kyanite (Al2SiO5), mobile holes (h⁺) by r2SCAN with spin–orbit coupling -> thermoelectric power (TEP) at 600 K with doping of 1e+18 per cubic centimetre 752 uV/K, thermoelectric power (TEP) at 600 K with doping of 1e+19 per cubic centimetre 553 uV/K, thermoelectric power (TEP) at 600 K with doping of 1e+20 per cubic centimetre 355 uV/K, thermoelectric power (TEP) at 600 K with doping of 1e+21 per cubic centimetre 162 uV/K
Cs3BAs2 (C2/c, no. 15), mobile holes (h⁺) by HSE06 with spin–orbit coupling -> thermoelectric power (TEP) at 600 K with doping of 1e+18 per cubic centimetre 745 uV/K, thermoelectric power (TEP) at 600 K with doping of 1e+19 per cubic centimetre 547 uV/K, thermoelectric power (TEP) at 600 K with doping of 1e+20 per cubic centimetre 348 uV/K, thermoelectric power (TEP) at 600 K with doping of 1e+21 per cubic centimetre 151 uV/K
Ca5ZnO6 (C2/m, no. 12), n-type carriers by r2SCAN with spin–orbit coupling -> thermoelectric power (TEP) at 600 K with doping of 1e+18 per cubic centimetre -476 uV/K, thermoelectric power (TEP) at 600 K with doping of 1e+19 per cubic centimetre -281 uV/K, thermoelectric power (TEP) at 600 K with doping of 1e+20 per cubic centimetre -114 uV/K
Ca2Ag3TaO6 (C2/m, no. 12), n-type carriers by HSE06 with spin–orbit coupling -> thermoelectric power (TEP) at 600 K with doping of 1e+18 per cubic centimetre -535 uV/K, thermoelectric power (TEP) at 600 K with doping of 1e+19 per cubic centimetre -339 uV/K, thermoelectric power (TEP) at 600 K with doping of 1e+20 per cubic centimetre -157 uV/K, thermoelectric power (TEP) at 600 K with doping of 1e+21 per cubic centimetre -59 uV/K
lithium zinc nitride (F-43m, no. 216), n-type carriers by r2SCAN with spin–orbit coupling -> thermoelectric power (TEP) at 600 K with doping of 1e+18 per cubic centimetre -343 uV/K, thermoelectric power (TEP) at 600 K with doping of 1e+19 per cubic centimetre -163 uV/K, thermoelectric power (TEP) at 600 K with doping of 1e+20 per cubic centimetre -54 uV/K
double perovskite Ba2CaTeO6, n-type carriers by r2SCAN with spin–orbit coupling -> thermoelectric power (TEP) at 600 K with doping of 1e+18 per cubic centimetre -492 uV/K, thermoelectric power (TEP) at 600 K with doping of 1e+19 per cubic centimetre -297 uV/K, thermoelectric power (TEP) at 600 K with doping of 1e+20 per cubic centimetre -124 uV/K, thermoelectric power (TEP) at 600 K with doping of 1e+21 per cubic centimetre -60 uV/K
In2AlP3 (I-4m2, no. 119), mobile holes (h⁺) by HSE06 with spin–orbit coupling -> thermoelectric power (TEP) at 600 K with doping of 1e+18 per cubic centimetre 595 uV/K, thermoelectric power (TEP) at 600 K with doping of 1e+19 per cubic centimetre 398 uV/K, thermoelectric power (TEP) at 600 K with doping of 1e+20 per cubic centimetre 218 uV/K, thermoelectric power (TEP) at 600 K with doping of 1e+21 per cubic centimetre 92 uV/K
AuIrSe2 (R-3m, no. 166), n-type carriers by HSE06 with spin–orbit coupling -> thermoelectric power (TEP) at 600 K with doping of 1e+18 per cubic centimetre -610 uV/K, thermoelectric power (TEP) at 600 K with doping of 1e+19 per cubic centimetre -412 uV/K, thermoelectric power (TEP) at 600 K with doping of 1e+20 per cubic centimetre -222 uV/K, thermoelectric power (TEP) at 600 K with doping of 1e+21 per cubic centimetre -81 uV/K
AgCuIn2Te4 (I-4), electrons by r2SCAN with spin–orbit coupling (remark: The undoped crystal's own electrons and holes change the coefficient by 10 μV/K or more up to 10¹⁸ per cm³ at 600 K and up to 10¹⁸ at 900 K, and the second set's often at heavier doping and lower temperature too. Those values hang on the gap, and on giving electrons and holes the same relaxation time. r2SCAN usually makes a gap too narrow. HSE06 gives these bands a gap of 0.75 eV) -> thermoelectric power (TEP) at 600 K with doping of 1e+18 per cubic centimetre -210 uV/K, thermoelectric power (TEP) at 600 K with doping of 1e+19 per cubic centimetre -103 uV/K, thermoelectric power (TEP) at 600 K with doping of 1e+20 per cubic centimetre -88 uV/K
Al8C3N4 (R-3m, no. 166), n-type carriers by r2SCAN with spin–orbit coupling (remark: The undoped crystal's own electrons and holes change the coefficient by 10 μV/K or more up to 10²¹ per cm³ at 300 K, up to 10²¹ at 600 K and up to 10²¹ at 900 K, and the second set's often at heavier doping and lower temperature too. Those values hang on the overlap, and on giving electrons and holes the same relaxation time. r2SCAN can close a real gap. HSE06 gives these bands no gap) -> thermoelectric power (TEP) at 600 K with doping of 1e+18 per cubic centimetre -1 uV/K, thermoelectric power (TEP) at 600 K with doping of 1e+19 per cubic centimetre -1 uV/K, thermoelectric power (TEP) at 600 K with doping of 1e+20 per cubic centimetre -1 uV/K, thermoelectric power (TEP) at 600 K with doping of 1e+21 per cubic centimetre -3 uV/K
SrAg2SnSe2S2 (C2, no. 5), mobile holes (h⁺) by HSE06 with spin–orbit coupling -> thermoelectric power (TEP) at 600 K with doping of 1e+18 per cubic centimetre 472 uV/K, thermoelectric power (TEP) at 600 K with doping of 1e+19 per cubic centimetre 277 uV/K, thermoelectric power (TEP) at 600 K with doping of 1e+20 per cubic centimetre 110 uV/K
cadmium(II) chloride (R-3m, no. 166), mobile holes (h⁺) by HSE06 with spin–orbit coupling -> thermoelectric power (TEP) at 600 K with doping of 1e+18 per cubic centimetre 860 uV/K, thermoelectric power (TEP) at 600 K with doping of 1e+19 per cubic centimetre 662 uV/K, thermoelectric power (TEP) at 600 K with doping of 1e+20 per cubic centimetre 463 uV/K, thermoelectric power (TEP) at 600 K with doping of 1e+21 per cubic centimetre 266 uV/K
Mo3Te2Se2S2 (P3m1, no. 156), n-type carriers by HSE06 with spin–orbit coupling -> thermoelectric power (TEP) at 600 K with doping of 1e+18 per cubic centimetre 15 uV/K, thermoelectric power (TEP) at 600 K with doping of 1e+19 per cubic centimetre 15 uV/K, thermoelectric power (TEP) at 600 K with doping of 1e+20 per cubic centimetre 9 uV/K, thermoelectric power (TEP) at 600 K with doping of 1e+21 per cubic centimetre -19 uV/K
BaNpO4(OH)·H2O (P-1, no. 2), mobile holes (h⁺) by HSE06 with spin–orbit coupling -> thermoelectric power (TEP) at 600 K with doping of 1e+18 per cubic centimetre 730 uV/K, thermoelectric power (TEP) at 600 K with doping of 1e+19 per cubic centimetre 532 uV/K, thermoelectric power (TEP) at 600 K with doping of 1e+20 per cubic centimetre 334 uV/K, thermoelectric power (TEP) at 600 K with doping of 1e+21 per cubic centimetre 139 uV/K
ScV3O9 (C2/c, no. 15), n-type carriers by HSE06 with spin–orbit coupling -> thermoelectric power (TEP) at 600 K with doping of 1e+18 per cubic centimetre -668 uV/K, thermoelectric power (TEP) at 600 K with doping of 1e+19 per cubic centimetre -470 uV/K, thermoelectric power (TEP) at 600 K with doping of 1e+20 per cubic centimetre -276 uV/K, thermoelectric power (TEP) at 600 K with doping of 1e+21 per cubic centimetre -110 uV/K
chalcopyrite ZnGeAs2 (I-42d), electrons by HSE06 with spin–orbit coupling -> thermoelectric power (TEP) at 600 K with doping of 1e+18 per cubic centimetre -296 uV/K, thermoelectric power (TEP) at 600 K with doping of 1e+19 per cubic centimetre -192 uV/K, thermoelectric power (TEP) at 600 K with doping of 1e+20 per cubic centimetre -147 uV/K